tetragonal MgMnTe2 in I-42d, tetragonal, temperature: 300 by Boltzmann equation in r²SCAN (remark: without scattering by spins) -> mean lattice thermal conductivity in r2SCAN at 300 K 12.17 W/(m K), lattice thermal conductivity in its worst direction at 300 K by the Boltzmann equation in r2SCAN 11.89 W/(m K), ratio of the best direction's lattice thermal conductivity to the worst's at 300 K by the Boltzmann equation in r2SCAN 1.04